r2SCAN predicts that CaZn4Ge2 (P2/m) has a conventional cell volume of 124.0 Å³ and a number of formula units Z of 1.

r²SCAN+rVV10 predicts that MgBr2·2H2O (C2/m) has a volume of the conventional unit cell (18 atoms) of 251.5 Å³.

r2SCAN predicts that La2Rh3C2 (Cmmm) has a unit cell volume (Z = 4) of 511.8 Å³.

r²SCAN+SOC gives Nb2WSi2 (P4/mbm, tetragonal) a unit cell volume of 152.7 Å³, a number of formula units Z of 2 and a volume per atom of 15.27 Å³.

SevenNet-0 (machine-learned potential) predicts that SrCaFe2Bi4 (P4mm) (remark: not the ground state) has a unit cell volume of 215.8 Å³, a number of formula units Z of 1 and a volume per atom of 26.97 Å³.

PW91 gives hcp Co (P63/mmc) a volume of the unit cell (2 atoms) of 21.56 Å³ and a volume per atom of 10.78 Å³.

r2SCAN gives La4SnGeO (Cmcm) a cell volume (28 atoms) of 804.2 Å³.

r²SCAN+U predicts that Cs3NiO2(CO3) (P-1, triclinic) has a unit-cell volume (Z = 2) of 439.8 Å³ and a volume per atom of 21.99 Å³.

r2SCAN predicts that lead nickel tungstate (Fm-3m, cubic) has a cell volume of 501.8 Å³ and a number of formula units Z of 4.

r²SCAN0 predicts that Mn3B4 (Immm) has a volume of the unit cell (14 atoms) of 136.5 Å³.

r²SCAN+U predicts that Li4Pb3Ni3Nb2O16 (C2/m) has a cell volume V of 649.0 Å³, a number of atoms in the cell of 56 and a volume per atom of 11.59 Å³.

HSE06 gives SrZnYTaO6 (F-43m) a volume of the conventional unit cell of 499.4 Å³, a number of atoms in the cell of 40 and a volume per atom of 12.48 Å³.

r²SCAN+U predicts that TiV3O9 (C2/m) has a conventional cell volume (52 atoms) of 616.7 Å³ and a volume per atom of 11.86 Å³.

PET-MAD-S 1.6 (machine-learned potential) gives VW3CN3 (P3m1, trigonal) a unit-cell volume of 79.14 Å³, a number of formula units Z of 1 and a volume per atom of 9.893 Å³.

rigid-ion Morse (force field) predicts that BaSrTi2O6 (R3m) (remark: doubtful) has a unit cell volume (hexagonal axes, 30 atoms) of 373.9 Å³.

PET-OMAD-S (machine-learned potential) predicts that GeO2 (Cc) has a unit cell volume of 391.5 Å³, a number of formula units Z of 8 and a volume per atom of 16.31 Å³.

r2SCAN gives LaIrZn (Pnma, orthorhombic) a unit cell volume (Z = 4) of 248.4 Å³.

r2SCAN predicts that aluminum arsenate (I-4, tetragonal) has a cell volume V (Z = 2) of 196.4 Å³ and a volume per atom of 16.36 Å³.

r2SCAN gives Ta3GaSi (Pmc21) a volume of the conventional unit cell of 160.1 Å³, a number of formula units Z of 2 and a volume per atom of 16.01 Å³.

PBE predicts that KBOS (Cmc21) has a volume of the unit cell of 341.6 Å³ and a number of formula units Z of 4.

r2SCAN predicts that BaPd2Bi (Pnma) has a conventional cell volume of 413.8 Å³ and a number of atoms in the cell of 16.

PET-OMAD-S+D3(BJ) (machine-learned potential) gives WSeTe (P-6m2) a cell volume V (Z = 2) of 125.1 Å³.

PBEsol gives rhombohedral CsGeCl3 (R3m) a cell volume V (hexagonal axes) of 448.9 Å³, a number of atoms in the cell of 15 and a volume per atom of 29.93 Å³.

r2SCAN gives KZn2I5 (C2) a cell volume of 695.4 Å³, a number of atoms in the cell of 16 and a volume per atom of 43.46 Å³.